First-principles data

Within r2SCAN+D4, MgZn5O6 [C2/m] is found to have a unit cell volume of 229.6 Å³ and a number of atoms in the cell of 24. Within DFT-PBE, ordered Ga0.5Al0.5P [P3m1, no. 156] is found to have a unit cell volume of 166.8 Å³ and a number of atoms in the cell of 8. Within optB88-vdW, Y2PTe [R-3m, no. 166] is found to have a unit cell volume (hexagonal axes, Z = 3) of 309.8 Å³ and a volume per atom of 25.82 Å³. Within DFT (LDA), Cu2ZnCdV2O8 [C2/m, no. 12] is found to have a unit cell volume of 314.7 Å³ and a number of formula units Z of 2. Within DFT (r2SCAN), L12 NiAu3 is found to have a unit cell volume (Z = 1) of 63.22 Å³. MgHfPd2 [Fm-3m, no. 225] was studied in HSE12+SOC, where its unit cell volume (Z = 4) equals 272.6 Å³. ZrIrAs [Imm2, no. 44] was studied in SevenNet-l3i5 (machine-learned potential), where its unit cell volume equals 213.7 Å³, its number of formula units Z equals 4 and its volume per atom equals 17.81 Å³. Within DFT (r2SCAN), V2Ru3Si2 [R3m, no. 160] is found to have a unit cell volume (hexagonal axes) of 291.3 Å³, a number of atoms in the cell of 21 and a volume per atom of 13.87 Å³. Au3Cu3Ga [P6_3/m, no. 176] was studied in SevenNet-0 (machine-learned potential), where its unit cell volume equals 214.2 Å³ and its number of formula units Z equals 2. Hf3Zr3RuBi2 [P-62m] was studied in SevenNet-l3i5 (machine-learned potential), where its unit cell volume (Z = 1) equals 202.4 Å³. ZrTiSi2 [Pmn21] was studied in DFT-PBEsol, where its unit cell volume equals 127.4 Å³, its number of formula units Z equals 2 and its volume per atom equals 15.93 Å³. PtAgCu2 [Pmm2, no. 25] was studied in DFT-PBEsol, where its unit cell volume equals 54.78 Å³ and its number of formula units Z equals 1. Within DFT (r2SCAN), B5N4P [Imm2, no. 44] is found to have a unit cell volume of 139.1 Å³ and a number of formula units Z of 2. NiAs-type rhodium monotelluride was studied in DFT (r2SCAN), where its unit cell volume (Z = 2) equals 80.23 Å³. Within r2SCAN+D3(BJ), Zn2Cl3Br [P3m1] is found to have a unit cell volume of 131.2 Å³, a number of formula units Z of 1 and a volume per atom of 21.87 Å³. Within DFT (r2SCAN), CaMg2Ge2 [I4/mmm, no. 139] is found to have a unit cell volume (10 atoms) of 221.4 Å³ and a volume per atom of 22.14 Å³. Within r2SCAN+U, Tl2VCl5 [P4/mmm, no. 123] is found to have a unit cell volume (8 atoms) of 233.7 Å³ and a volume per atom of 29.21 Å³. BaCo2O6 [P-31m, no. 162] was studied in DFT (r2SCAN), where its unit cell volume (Z = 1) equals 118.6 Å³ and its volume per atom equals 13.18 Å³. Within PET-OMAD-S (machine-learned potential), ordered Bi2PSe1.5S0.5 [Cm, no. 8] is found to have a unit cell volume of 508.2 Å³ and a number of atoms in the cell of 20. Within OFR2, Sc2ZrGa [Pmm2, no. 25] is found to have a unit cell volume of 83.39 Å³ and a number of formula units Z of 1. B2 VRu [Pm-3m] was studied in DFT (r2SCAN), where its unit cell volume equals 26.73 Å³ and its number of formula units Z equals 1. Within hybrid DFT (HSE06), Li3ReO4 [I-42m, no. 121] is found to have a unit cell volume of 174.3 Å³, a number of formula units Z of 2 and a volume per atom of 10.89 Å³. Within DFT-PBE, WIr2Cu [P4/mmm] is found to have a unit cell volume of 57.27 Å³, a number of formula units Z of 1 and a volume per atom of 14.32 Å³. Rb3VSeTe3 [R3m] was studied in PET-OMat-S (machine-learned potential), where its unit cell volume (hexagonal axes) equals 1019 Å³, its number of formula units Z equals 3 and its volume per atom equals 42.47 Å³.